Formula  Case  Method  Remark  Alloy formation energy referenced to the corresponding In6TeSe3S2 and Al6TeSe3S2 sheets [meV per atom]
In2Al4TeSe3S2  two-dimensional crystal  PBE  doubtful: it includes the strain energy of another functional's geometry  -15.84